Calculated properties

La₂O₂Se [P3̄m1]
functional: DFT (r2SCAN)
cell volume (Z = 1): 103.9 Å³

lead strontium indium oxide (Pb₂SrInO₆) [Fm3̄m]
functional: SevenNet-l3i5 (machine-learned potential)
cell volume (Z = 4): 684.0 Å³

ZnTiCl6 [Fm-3m]
functional: PET-MAD-S 1.6 (machine-learned potential)
cell volume (Z = 4): 874.3 Å³

indium niobium fluoride (InNbF₆) [R3̄m]
functional: DFT (r2SCAN)
cell volume (hexagonal axes): 415.2 Å³
number of atoms in the cell: 24
volume per atom: 17.30 Å³